Calculated properties

We ran HSE12s on tetragonal Ni2CuGa (P4/mmm, tetragonal) (remark: without LO-TO splitting) and found that its highest zone-center phonon frequency is 269 cm-1.
We ran r2SCAN on tetragonal NiAu3 (P4/mmm, tetragonal) ((001) in-plane biaxial strain of -4.5%, no out-of-plane cell relaxation) (remark: without LO-TO splitting) and found that its highest zone-center phonon frequency is 258 cm-1.